Computed values

GaF₃(011̄2)/TeO₂(100) junction / r2SCAN+rVV10 / work of separation 0.17 J m-2 / smallest cross-interface atomic separation 2.73 Å / dipole-induced potential shift at the interface 0.03 eV
P-3m1 Cs2PtC2(10-10) on Fd-3m La2Zr2O7(110) / r2SCAN+rVV10 / work of separation 0.605 J m-2 / smallest cross-interface atomic separation 2.70 Å / dipole-induced potential shift at the interface -1.69 eV
Xe(100)/ZnSnAs₂(110) junction, coincidence cell 4 / r2SCAN+rVV10 / work of separation 0.124 J m-2 / smallest cross-interface atomic separation 3.93 Å / dipole-induced potential shift at the interface -0.151 eV
P63/mmc Mo2GaC(0001) on P63/mmc MgMoN2(10-10) / r2SCAN+rVV10 (remark: this method failed a lab check: work of separation) / work of separation 2.21 J m-2
Ta₂O₅(110)/cubic PbTiO₃(100) junction / r2SCAN+rVV10 / work of separation 1.71 J m-2 / smallest cross-interface atomic separation 1.77 Å / dipole-induced potential shift at the interface 0.228 eV
Ni₃S₂(101̄1)/Ru₂B₃(101̄2) junction / r2SCAN+rVV10 / work of separation 2.39 J m-2 / smallest cross-interface atomic separation 1.95 Å / contact potential difference -0.217 eV
I4/mcm TiSb2(110) on Im-3m Mo(110) / r2SCAN+rVV10 / work of separation 3.36 J m-2 / smallest cross-interface atomic separation 2.61 Å / contact potential difference 0.12 eV
Fm-3m NaBr(100) on P-4m2 InGaP2(100) [zincblende (110)] / r2SCAN+rVV10 / work of separation 0.238 J m-2 / smallest cross-interface atomic separation 3.01 Å / dipole-induced potential shift at the interface -0.513 eV
AlN(112̄0)/rhombohedral Al₂O₃(011̄2) junction, coincidence cell 2 / r2SCAN+rVV10 / work of separation 3.71 J m-2 / smallest cross-interface atomic separation 1.80 Å / dipole-induced potential shift at the interface -0.197 eV
F-43m ZnS(110) on Ima2 Ca2Ga2O5(010) / r2SCAN+rVV10 / work of separation 1.28 J m-2 / smallest cross-interface atomic separation 1.96 Å / dipole-induced potential shift at the interface 0.702 eV
P-3m1 PtSe2(0001) on P63/m Si3N4(0001) / r2SCAN+rVV10 (remark: this method failed a lab check: work of separation) / work of separation 0.65 J m-2
ZrSe₂(0001)/Mg₃Sb₂(0001) junction / r2SCAN+rVV10 / work of separation 0.533 J m-2 / smallest cross-interface atomic separation 2.79 Å / dipole-induced potential shift at the interface 1.51 eV
La₄O₄Se₃(100)/SmSI(0001) junction / r2SCAN+rVV10 / work of separation 0.193 J m-2 / smallest cross-interface atomic separation 3.41 Å / dipole-induced potential shift at the interface 0.0626 eV
FeSi(100)/Rh₂S₃(100) junction / r2SCAN+rVV10 / work of separation 2.52 J m-2 / smallest cross-interface atomic separation 2.09 Å / dipole-induced potential shift at the interface -0.55 eV
CdGeAs₂(110)/AlInAs₂(112) [zincblende (110)] junction, coincidence cell 3 / r2SCAN+rVV10 / work of separation 1.44 J m-2 / min. cross-interface atomic distance 2.44 Å / dipole-induced energy shift at the interface 0.01 eV
GeSb₂Te₄(0001)/ScAl₃N₄(010) [wurtzite (11-20)] junction / r2SCAN+rVV10 / work of separation 0.48 J m-2 / smallest cross-interface atomic separation 2.93 Å / dipole-induced potential shift at the interface 0.04 eV